Simulation summary

crystal  symmetry  system  method  remark  result
Nb4SnC2P  No. 187  -  r²SCAN  -  abs. cross section per particle volume (small sphere in water, 400–700 nm) 13 μm²/μm³; abs. cross section per particle volume (small sphere in water, 700–1350 nm) 5.9 μm²/μm³
rubidium dysprosium vanadium oxide Rb3DyV2O8  No. 164  -  r²SCAN  4f levels left out  hull distance 0.0 meV atom⁻¹; ρ_calc 4.41 g/cc
Sc2Ti2Ge2N  No. 139  -  r²SCAN  -  Ti NQCC (absolute value) 60.4 MHz; highest NQR transition frequency for Ti 13.0 MHz; V_zz at the Ge nucleus -2.60 ×10²¹ V/m²; asymmetry parameter of the electric field gradient at Ge 0.06; Ge NQCC (absolute value) 12.3 MHz; highest NQR transition frequency for Ge 2.06 MHz
CdZn3SeTe3  No. 160  -  r2SCAN+D4  -  static ε_r 10
terbium erbium silver selenide TbErAg2Se4  No. 35  fluorine replacing selenium (FSe), Wyckoff position 4d (0.2, 0, 0.72)  r2SCAN with HSE06 band edges  further charges may be stable  zero-phonon line for hole capture in charge state -1 1.63 eV; E_rel (h⁺ capture at q = -1) 0.44 eV; mean phonon energy ħω for hole capture at q = -1 19 meV; lower bound on the HR factor for hole capture at charge -1 23.3; classical barrier ΔE_b for non-radiative hole capture in the -1 charge state 0.79 eV; PL band maximum ħω_max for radiative capture of a VBM hole in charge state -1 1.18 eV
Sr2IrAuN  P4/mmm  -  r²SCAN  -  N NQCC (absolute value) 2.06 MHz; highest NQR transition frequency for N 1.55 MHz
Sm(SeO3)Cl  Pnma  Zr on Sm's site  HSE  4f levels left out  (+/−) charge transition level above the VBM 3.89 eV; (+/−) charge transition level below the CBM 2.15 eV
TaNbO4  I41md  -  r²SCAN  -  bulk modulus B_0 264 GPa
rubidium iron iridium arsenide RbFeIrAs2  No. 119  -  r²SCAN  -  plasma frequency ω_p 1.42 eV; rms electron group velocity at E_F 3.81 ×10⁵ m/s; resistivity–mean free path product (ρλ) 98.3 ×10⁻¹⁶ Ω m²; ħω_p,min 1.13 eV; ħω_p (max) 1.55 eV; resistivity–mean free path product along the best axis 86.6 ×10⁻¹⁶ Ω m²
Nd2Ti2O5S2  No. 139  -  r2SCAN + spin-orbit coupling  The undoped crystal's own electrons and holes change the coefficient by 10 μV/K or more up to 10¹⁸ per cm³ at 900 K, and the second set's often at heavier doping and lower temperature too. Those values hang on the gap, and on giving electrons and holes the same relaxation time. r2SCAN usually makes a gap too narrow. In the DFT code and without spin-orbit coupling, HSE06 gives these bands a gap of 2.02 eV  n_i at 600 K 2.7e+15 per cm³; n_i at 900 K 1.9e+17 per cm³
Sr2YRhO6  P21/c  (10-1) surface, ending in O over O and O  r²SCAN  -  local magnetic moment of the topmost Rh atoms 0.83 μB
C13H13NOSe  P-1  -  r2SCAN+rVV10  -  V_zz at the O nucleus 14.5 ×10²¹ V/m²; asymmetry parameter of the electric field gradient at O 0.74; O NQCC (absolute value) 8.96 MHz; highest NQR transition frequency for O 2.47 MHz; V_zz at the N nucleus -3.84 ×10²¹ V/m²; asymmetry parameter of the electric field gradient at N 0.15
Ni2RhSn4  R-3m  -  r²SCAN  -  interband contribution to ε_2 at 3 eV 16; interband contribution to ε_2 at 5 eV 8.8
Ba-Ca-Al compound BaCa3Al8  No. 156  -  r²SCAN  -  Re ε_r at 633 nm wavelength -5.0; absorptive part ε_2 of the complex permittivity for 633 nm light 17
C2Cl4N3P  No. 63  -3% strain along [001], no Poisson relaxation  rVV10  -  calculated band gap 3.4 eV
monoclinic Ga2S3  Cc  Cr on Ga's site, site 4a at 0.16 0.4 0.49  r2SCAN with HSE06 band edges  -  photoluminescence linewidth at room temperature for recombination of a valence-band hole with the defect in charge state -1 0.35 eV
lithium nickel americium fluoride LiNiAmF6  No. 163  -  r2SCAN+U  -  separation of the two highest valence bands in the VBM spin channel 0.00 eV; E_VBM − E_VBM(opposite spin) 2.38 eV
lead europium aluminum oxide Pb2EuAl3O8  No. 224  -  r²SCAN  has imaginary modes  most imaginary phonon frequency -30 cm-1; maximum phonon frequency 991 cm-1
bismuth ruthenium oxide BiRu2O6  No. 162  -  r²SCAN  -  number of 2p electrons per oxygen atom in filled states 4.9; occupied O 2p band center relative to the valence band maximum -4.29 eV
alumotantite (AlTaO4)  -  antisite aluminum on the tantalum sublattice (AlTa)  HSE  -  (0/−) charge transition level above the VBM 1.03 eV; (0/−) charge transition level below the CBM 3.93 eV; (−/2−) charge transition level above the VBM 1.25 eV; (−/2−) charge transition level below the CBM 3.71 eV
LaY2Sb3  P-3m1  121Sb Mössbauer spectrum  r2SCAN+rVV10  -  ⟨δ⟩ relative to InSb 1.31 mm/s
Ca-Hf-Pt compound CaHfPt  No. 129  -  r²SCAN  -  free-carrier plasma energy without interband screening 3.51 eV; smallest principal Drude plasma energy ħω_p 2.06 eV; lowest volume plasmon energy E_p 2.73 eV; photon-energy span of the clear window above the plasmon 0.00 eV; solar absorptivity of the opaque material 53 %; visible transmittance T_vis at a film thickness of 10 nm 31 %
rhenium germanide ReGe  No. 198  using the ReSi cell parameters  HSEsol  -  electronic DOS in a window of about ±0.2 eV centered on the Fermi energy 0.456 states/eV per atom
TiGe2F8  C2/m  -  HSE  -  calculated band gap of the monolayer 4.09 eV